DFT results

Q: What does r2SCAN give for ScHfZr2N in P4/mmm?
A: The Fermi-level density of states g(EF) in the presence of SOC is 0.86 per eV per atom and the SOC-corrected cohesive energy is 5.96 eV/atom.